| crystal | symmetry | method | absolute value of eQV_zz/h at the arsenic nucleus [MHz] | frequency of the uppermost As NQR line [MHz] |
|---|---|---|---|---|
| AsLaP4 | P21/m, No. 11 | r2SCAN | 221 | 113 |